First-principles data

Q: What does optB86b-vdW give for IrAs3 (Im-3)?
A: The energy of formation is -0.39 eV/atom.